First-principles data

C2H6Zn (P21/c) by G0W0+BSE => binding energy of the lowest direct exciton 1.273 eV, energy of the lowest bright exciton 6.368 eV, refractive index at 589 nm with excitons 1.758
InTaO4 (Cmmm), +4.5% shear strain between [010] and [100] by HSE06+BSE => binding energy of the lowest direct exciton 0.616 eV, refractive index at 589 nm with excitons 2.208
tetragonal BaWO4 by HSE06+BSE => binding energy of the lowest direct exciton 2.046 eV, energy of the lowest bright exciton 4.152 eV, refractive index at 589 nm with excitons 1.963; vs experiment: refractive index = 1.84 (tetragonal, at 1064 nm)
BeO (P42/mnm) by HSE06+BSE => binding energy of the lowest direct exciton 0.964 eV, refractive index at 589 nm with excitons 1.756; vs experiment: BeO (P63mc): refractive index = 1.679 (extrapolated to infinite wavelength); BeO (wurtzite, P63mc): exciton binding energy = 175 meV, or 0.175 eV
perovskite LaLuO3 by HSE06+BSE (remark: doubtful) => binding energy of the lowest direct exciton 0.528 eV, energy of the lowest bright exciton 5.784 eV, refractive index at 589 nm with excitons 2.087
Li7TaO6 (R3), +2.4% uniaxial strain along [0001] by G0W0+BSE => binding energy of the lowest direct exciton 1.928 eV, energy of the lowest bright exciton 5.290 eV, refractive index at 589 nm with excitons 1.901
BaLa2TiO6 (R3) by HSE06+BSE (remark: doubtful) => binding energy of the lowest direct exciton 0.902 eV, energy of the lowest bright exciton 4.356 eV, refractive index at 589 nm with excitons 2.200
Sc2H2FBr3 (P3m1, trigonal) by HSE06+BSE => binding energy of the lowest direct exciton 0.715 eV, energy of the lowest bright exciton 3.373 eV, refractive index at 589 nm with excitons 2.432
InPS4 (I-4) by HSE06+BSE => binding energy of the lowest direct exciton 0.383 eV, refractive index at 589 nm with excitons 2.578; vs experiment: refractive index = 2.3963 (at 546 nm, in the basal plane)
GaSCl (R3m), on the lattice of AlSCl by HSE06+BSE => binding energy of the lowest direct exciton 0.475 eV, energy of the lowest bright exciton 3.533 eV, refractive index at 589 nm with excitons 2.248
Cs2SiS3 (C2/m, monoclinic) by HSE06+BSE => binding energy of the lowest direct exciton 1.295 eV, refractive index at 589 nm with excitons 2.015
SrMg2F6 (P-31m, trigonal) by G0W0+BSE => binding energy of the lowest direct exciton 1.772 eV, energy of the lowest bright exciton 10.26 eV, refractive index at 589 nm with excitons 1.397
Al2Ti2O7 (C2/c, monoclinic) by HSE06+BSE => binding energy of the lowest direct exciton 1.802 eV, energy of the lowest bright exciton 3.683 eV, refractive index at 589 nm with excitons 1.988
YScF6 (Fm-3m) by HSE06+BSE => binding energy of the lowest direct exciton 2.983 eV, energy of the lowest bright exciton 7.073 eV, refractive index at 589 nm with excitons 1.497
LaAuSeSO8 (P3m1) by G0W0+BSE (remark: doubtful) => binding energy of the lowest direct exciton 1.568 eV
post-perovskite MgSiO3, -1% strain applied along the [010] axis by HSE06+BSE => binding energy of the lowest direct exciton 0.494 eV, energy of the lowest bright exciton 6.608 eV, refractive index at 589 nm with excitons 1.808; vs experiment: unstrained MgSiO3 (clinoenstatite, P21/c): refractive index = 1.66 (at 589 nm)
B2S2O9 (C2) by HSE06+BSE => binding energy of the lowest direct exciton 2.398 eV, energy of the lowest bright exciton 7.109 eV, refractive index at 589 nm with excitons 1.677
BrCl (Cmcm, orthorhombic), biaxially strained by +1% in the (100) plane, cell otherwise fixed by HSE06+BSE => binding energy of the lowest direct exciton 1.656 eV, energy of the lowest bright exciton 2.603 eV
BeS (P-3m1), -3% biaxial strain in the (0001) plane, other dimensions held by HSE06+BSE => binding energy of the lowest direct exciton 0.553 eV, refractive index at 589 nm with excitons 2.357
Rn (Fm-3m, cubic) by HSE06+BSE => binding energy of the lowest direct exciton 1.139 eV, energy of the lowest bright exciton 4.932 eV, onset of strong absorption (10 per μm) 4.713 eV, reflectance at 589 nm 6.955 %, refractive index at 589 nm 1.716
BaSiP2O8 (C2/m, monoclinic) by HSE06+BSE => binding energy of the lowest direct exciton 0.908 eV, refractive index at 589 nm with excitons 1.680
LiCa2AgF6 (R3) by HSE06+BSE => binding energy of the lowest direct exciton 2.283 eV, refractive index at 589 nm with excitons 1.567
LiH3O2 (C2/m, monoclinic), ε_biax = -0.75% in the (001) plane by HSE06+BSE => binding energy of the lowest direct exciton 1.298 eV, energy of the lowest bright exciton 5.792 eV, refractive index at 589 nm with excitons 1.579; vs experiment: unstrained LiH3O2 (monoclinic, C2/m): refractive index = 1.46 (at 589 nm, least principal value, 298 K)
SnZnSSe (P3m1, trigonal), ultrathin sheet, layer count 1 by HSE06+BSE => binding energy of the lowest direct exciton 0.601 eV, energy of the lowest bright exciton 2.081 eV
Cl (Cmce, orthorhombic) by G0W0+BSE => binding energy of the lowest direct exciton 3.388 eV, energy of the lowest bright exciton 5.967 eV, refractive index at 589 nm with excitons 1.610
MgY2F8 (C2/m, monoclinic) by HSE06+BSE => binding energy of the lowest direct exciton 2.240 eV, energy of the lowest bright exciton 7.673 eV, refractive index at 589 nm with excitons 1.582
NaLiCdTiO4 (I-4) by HSE06+BSE => binding energy of the lowest direct exciton 0.748 eV, energy of the lowest bright exciton 4.476 eV, refractive index at 589 nm with excitons 1.990
Y2VAsO8 (I-4m2, tetragonal) by HSE06+BSE => binding energy of the lowest direct exciton 1.702 eV, energy of the lowest bright exciton 3.797 eV, refractive index at 589 nm with excitons 1.994
C3H12InN (R3m), at 3 GPa by G0W0+BSE => binding energy of the lowest direct exciton 1.473 eV, energy of the lowest bright exciton 5.697 eV, refractive index at 589 nm with excitons 1.757
Rb4F3Br (Pmmm) by HSE06+BSE => binding energy of the lowest direct exciton 1.086 eV, energy of the lowest bright exciton 4.654 eV, refractive index at 589 nm with excitons 1.607
BaSiF6 (R-3m, rhombohedral), +3% strain applied along the [0001] axis by HSE06+BSE => binding energy of the lowest direct exciton 1.624 eV, refractive index at 589 nm with excitons 1.511
r-BN by HSE06+BSE => binding energy of the lowest direct exciton 0.846 eV, energy of the lowest bright exciton 5.184 eV, refractive index at 589 nm with excitons 2.207; vs experiment: BN (hexagonal, P63/mmc): exciton binding energy = 130 meV, or 0.13 eV; BN (zinc blende, F-43m): refractive index = 2.1 (300 K, infrared)